Computed values

1. NdPaC2 (space group I41/amd, tetragonal), (001) facet: r2SCAN vacuum work function 2.97 eV
2. ordered Zr0.5Ti0.5N (space group I41/amd, tetragonal): r2SCAN magnitude of the Ti quadrupole coupling constant 12.6 MHz, Ti NQR frequency ν_NQR (highest line) 2.69 MHz, principal component of the electric field gradient at the nitrogen site 1.45 ×10²¹ V/m², electric field gradient asymmetry η at the nitrogen nucleus 0.76, magnitude of the N quadrupole coupling constant 0.717 MHz, N NQR frequency ν_NQR (highest line) 0.675 MHz